We ran r2SCAN+rVV10 with HSE06 band edges on Co2Si(001) [Pnma]/MgNb2O6(010) [Pbcn] (remark: this method failed a lab check: a barrier's change between two metals on one substrate) and found that its ΦBn is 1.11 eV and its ΦBp is 4.07 eV.
When monoclinic Nb2PdSn (space group P2_1/m, #11) is calculated with r²SCAN, the absorptive part of the interband relative permittivity at 0.5 eV is 80, the absorptive part of the interband relative permittivity at 0.75 eV is 64, the absorptive part of the interband relative permittivity at 1 eV is 51, the absorptive part of the interband relative permittivity at 1.25 eV is 37, the absorptive part of the interband relative permittivity at 1.5 eV is 32 and the absorptive part of the interband relative permittivity at 2 eV is 26.
We ran r2SCAN + SOC on holes in SrV2O6 (space group C2/c) (remark: The holes are so heavy that they may hop rather than move in bands, which the calculation assumes) and found that its Seebeck coefficient α for a doping density of 1e+18/cm³ at 300 K is 798 μV/K, its Seebeck coefficient α for a doping density of 1e+19/cm³ at 300 K is 600 μV/K, its Seebeck coefficient α for a doping density of 1e+20/cm³ at 300 K is 402 μV/K and its Seebeck coefficient α for a doping density of 1e+21/cm³ at 300 K is 210 μV/K.
We ran r2SCAN+rVV10 on In3BiTe (space group P21/m) and found that its absorptive part of the interband relative permittivity at 3 eV is 18 and its absorptive part of the interband relative permittivity at 5 eV is 5.2.
When trigonal BrH3Yb2 (space group P-3m1, #164) is calculated with r²SCAN, the volume per atom is 13.9 Å³ per atom.
We ran GGA-PBEsol on Mg2Hf2Zr (space group I4/mmm) and found that its lowest Γ-point phonon frequency excluding acoustic modes (imaginary reported as negative) is 72.44 cm⁻¹.
We ran HSE06 + SOC on monoclinic Sb2Te5 (space group C2/m, #12) and found that its number density of carriers of each sign without doping at 300 K is 7.5e+14 cm⁻³, its number density of carriers of each sign without doping at 600 K is 2.6e+17 cm⁻³ and its number density of carriers of each sign without doping at 900 K is 2.6e+18 cm⁻³.
When orthorhombic InNZr3 (space group Cmcm, #63) is calculated with anisotropic Eliashberg theory in r2SCAN, the anisotropic Eliashberg Tc (r2SCAN, with any spin-orbit correction) is 0.0 K.
In experiments on Zn (P63/mmc), the C66 is 67 GPa (hcp, single crystal). When hcp zinc (space group P6_3/mmc, #194) is calculated with vdW-DF3-opt2, the second-order elastic constant C66 is 69.4 GPa.
When monoclinic AgBi2Sr2 (space group C2/m, #12) is calculated with r2SCAN+rVV10, the computed VBM–CBM gap is 0.00 eV.
When simple cubic antimony is calculated with r2SCAN+rVV10, the L* is 97, the a* value is 0.00, the CIELAB b* (+ yellow, − blue) is 0.00 and the chroma in the CIE L*a*b* colour space is 0.00.
We ran r²SCAN on tetragonal Mg5Y4Zr (space group P4/mmm, #123) and found that its d ln μ/d ln V of the magnetic moment μ is 0.51 and its bulk modulus under hydrostatic loading is 47.3 GPa.
When monoclinic As2Ba6I3Rh (space group C2/m, #12) is calculated with r2SCAN+rVV10, the EFG Vzz (Rh) is -0.38 ×10²¹ V/m², the electric field gradient asymmetry η at the rhodium nucleus is 0.00, the EFG Vzz (As) is 3.66 ×10²¹ V/m², the electric field gradient asymmetry η at the arsenic nucleus is 0.00, the magnitude of e²qQ/h at the As site is 27.5 MHz and the max. NQR freq. (As) is 13.8 MHz.
When triclinic Au2Cu5Ga2 (space group P-1, #2) is calculated with r²SCAN, the EFG Vzz (Ga) is 7.17 ×10²¹ V/m², the electric field gradient asymmetry η at the gallium nucleus is 0.97, the magnitude of e²qQ/h at the Ga site is 29.6 MHz and the max. NQR freq. (Ga) is 17.0 MHz.
We ran r²SCAN on Ba2Rh2Ge (space group C2/c) and found that its absorptive part of the interband relative permittivity at 3 eV is 12 and its absorptive part of the interband relative permittivity at 5 eV is 4.9.
When trigonal AlBGaP3 (space group P3m1, #156) is calculated with MACE-MPA-0 (machine-learned potential), the lowest Γ-point phonon frequency excluding acoustic modes (imaginary reported as negative) is 82.95 cm⁻¹.